Computed values

tantalum tungsten germanide Ta18WGe11 (space group C2, monoclinic), element: W; a learned potential, harmonic, on a structure that the potential relaxed and DFT didn't; upper-to-lower edge frequency ratio of the lowest phonon band gap (machine-learning potential, 1 if no gap): 1.09; MLIP zero-point energy E_ZPE: 29.9 meV/atom; vibrational contribution to the entropy at T = 298 K (ML potential): 1047 J/(mol K); average vibrational frequency of W from a machine-learning potential: 115 cm-1; rms displacement of W along one axis at 298 K from a machine-learned potential: 0.120 Å
Ta-Ir compound Ta3Ir (space group Pm-3n, cubic); PBEsol; min. optical phonon freq. at Γ (imag. as negative): 94.81 cm-1; coefficient of linear expansion at 300 K averaged over the three principal axes: 5.152 ppm/°C; heat-capacity-weighted average of the mode Grüneisen parameters at 300 K: 1.685; Cp (300 K): 98.00 J/(mol K); absolute entropy at 298.15 K: 147.00 J/(mol K)
rubidium neodymium selenide RbNdSe2 (space group R-3m, rhombohedral); r2SCAN+rVV10; vibrational entropy at 50 K: 26.8 J/(mol K); vibrational entropy at 100 K: 72.4 J/(mol K); vibrational entropy at 200 K: 133.6 J/(mol K); vibrational entropy at 298 K: 172.0 J/(mol K); vibrational entropy at 600 K: 240.8 J/(mol K); vibrational entropy at 1000 K: 291.6 J/(mol K)
lanthanum palladium platinum silicide La4PdPt3Si4 (space group P1, triclinic), chemically ordered, P1; PBEsol+DMFT; electronic heat capacity coefficient: 21.31 mJ/(mol K²)
Hf-Zr-Fe-Al compound HfZr2Fe6Al3 (space group Immm, orthorhombic); PBEsol+DMFT; electronic heat capacity coefficient: 77.86 mJ/(mol K²)
BaRhSnGe2 (space group I4mm); r²SCAN; energy above the convex hull: 34 meV/atom; cohesive energy: 4.29 eV atom⁻¹; DOS at EF: 0.35 per eV per atom; unrenormalized Sommerfeld coefficient γ0: 4.05 mJ/(mol K²); ρ_calc: 7.27 g/cm³; heat of formation with spin-orbit effects included: -0.587 eV atom⁻¹
La-Pd-In-Al compound LaPd4In2Al (space group R-3m, rhombohedral); r²SCAN; energy above the convex hull: 76 meV/atom; cohesive energy: 4.34 eV atom⁻¹; DOS at EF: 0.49 per eV per atom; unrenormalized Sommerfeld coefficient γ0: 9.12 mJ/(mol K²); ρ_calc: 8.80 g/cm³
W-Rh-Pt compound WRh2Pt2 (space group C2/m, monoclinic); r²SCAN; energy above the convex hull: 49 meV/atom; cohesive energy: 6.26 eV atom⁻¹; DOS at EF: 1.07 per eV per atom; unrenormalized Sommerfeld coefficient γ0: 12.65 mJ/(mol K²); ρ_calc: 17.69 g/cm³; heat of formation with spin-orbit effects included: -0.215 eV atom⁻¹
Co6RhNi (space group Pmm2); PBEsol+DMFT; electronic heat capacity coefficient: 114.40 mJ/(mol K²)
Co-Ga-Al compound CoGa2Al6 (space group Immm, orthorhombic); r²SCAN; energy above the convex hull: 16 meV/atom; cohesive energy: 3.71 eV atom⁻¹; DOS at EF: 0.20 per eV per atom; unrenormalized Sommerfeld coefficient γ0: 4.23 mJ/(mol K²); ρ_calc: 3.92 g/cm³
tungsten boride WB (space group Pnma, orthorhombic); PBEsol, harmonic, at constant volume; harmonic Cv(298 K) from PBEsol: 37.4 J/(mol K) [experiment: WB (I41/amd): heat capacity = 33.52 J/(mol K) (298.16 K)]
Ag2CdGeS4 (space group I-42m, tetragonal); r²SCAN; vibrational entropy at 50 K: 60.0 J/(mol K); vibrational entropy at 100 K: 125.6 J/(mol K); vibrational entropy at 200 K: 226.4 J/(mol K); vibrational entropy at 298 K: 296.8 J/(mol K); vibrational entropy at 600 K: 430.4 J/(mol K); vibrational entropy at 1000 K: 530.4 J/(mol K)
thallium rhenium technetium sulfide Tl2ReTcS4 (space group P1, triclinic), temperature: 300; self-consistent phonons (a learned potential corrected by r2SCAN+rVV10, on DFT's structure as the potential relaxed it when warm); SCPH phonon free energy at 300 K using a machine-learned potential corrected to r2SCAN: -24.2 meV/atom; vibrational entropy at 300 K by SCPH in a potential corrected to r2SCAN: 283.2 J/(mol K); anharmonicity score at 300 K for classical nuclei from SCPH with an r²SCAN-corrected ML potential: 0.20
Sc4CBr4Cl (space group C2/m); r2SCAN+rVV10; energy above the convex hull: 9 meV/atom; cohesive energy: 4.88 eV atom⁻¹; DOS at EF: 0.41 per eV per atom; unrenormalized Sommerfeld coefficient γ0: 9.7 mJ/(mol K²); ρ_calc: 4.22 g/cm³
strontium copper oxide Sr2CuO3 (space group Immm, orthorhombic), +2% (010) biaxial strain, out-of-plane dimension fixed; PBEsol+DMFT; electronic heat capacity coefficient: 2.922 mJ/(mol K²)
iron copper antimonide FeCuSb (space group P4/nmm, tetragonal); r²SCAN; heat capacity at 50 K and constant volume: 24.6 J/(mol K); heat capacity at 100 K and constant volume: 52.2 J/(mol K); heat capacity at 200 K and constant volume: 67.8 J/(mol K); heat capacity at 298 K and constant volume: 71.4 J/(mol K); heat capacity at 600 K and constant volume: 74.1 J/(mol K); heat capacity at 1000 K and constant volume: 74.4 J/(mol K)
Hf-W-Mn compound HfWMn2 (space group Fm-3m, cubic); r²SCAN; energy above the convex hull: 201 meV/atom; cohesive energy: 5.14 eV atom⁻¹; DOS at EF: 0.27 per eV per atom; unrenormalized Sommerfeld coefficient γ0: 2.56 mJ/(mol K²); ρ_calc: 13.84 g/cm³; heat of formation with spin-orbit effects included: 0.052 eV atom⁻¹
CaEu3N2H2 (space group Cm, monoclinic); r²SCAN; energy above the convex hull: 11 meV/atom; cohesive energy: 3.79 eV atom⁻¹; DOS at EF: 0.50 per eV per atom; unrenormalized Sommerfeld coefficient γ0: 9.36 mJ/(mol K²); ρ_calc: 6.43 g/cm³
La-Ni-Pt compound La2NiPt (space group Amm2, orthorhombic); r2SCAN, harmonic; edge wavenumber ratio ν_high/ν_low for the first gap in the r2SCAN lattice vibration spectrum (1 in the absence of a gap): 1; r2SCAN-calculated energy of zero-point motion: 15.8 meV/atom; DFT (r2SCAN) vibrational entropy at T = 298 K: 196.8 J/(mol K)
B8O (space group Pm, monoclinic); r²SCAN; heat capacity at 50 K and constant volume: 0.9 J/(mol K); heat capacity at 100 K and constant volume: 9.0 J/(mol K); heat capacity at 200 K and constant volume: 47.7 J/(mol K); heat capacity at 298 K and constant volume: 92.7 J/(mol K); heat capacity at 600 K and constant volume: 171.9 J/(mol K); heat capacity at 1000 K and constant volume: 202.5 J/(mol K)
Mn-Rh-Ir compound MnRh3Ir12 (space group P4/mmm, tetragonal); r²SCAN; energy above the convex hull: 22 meV/atom; cohesive energy: 6.63 eV atom⁻¹; DOS at EF: 0.90 per eV per atom; unrenormalized Sommerfeld coefficient γ0: 33.8 mJ/(mol K²); ρ_calc: 19.74 g/cm³; heat of formation with spin-orbit effects included: -0.072 eV atom⁻¹
zirconium manganese nitride Zr3MnN (space group Cmcm, orthorhombic); r²SCAN; energy above the convex hull: 30 meV/atom; cohesive energy: 5.87 eV atom⁻¹; DOS at EF: 0.69 per eV per atom; unrenormalized Sommerfeld coefficient γ0: 8.20 mJ/(mol K²); ρ_calc: 6.58 g/cm³
potassium palladium arsenide KPdAs (space group C2/m, monoclinic); r2SCAN+rVV10; energy above the convex hull: 36 meV/atom; cohesive energy: 3.31 eV atom⁻¹; DOS at EF: 0.45 per eV per atom; unrenormalized Sommerfeld coefficient γ0: 3.15 mJ/(mol K²); ρ_calc: 4.85 g/cm³
Cs2ZnTe2 (space group P42/mcm); r2SCAN+rVV10, quasi-harmonic to first order, at constant pressure, with the electrons' part, if any; heat capacity at constant pressure at 300 K (r2SCAN): 125.5 J/(mol K)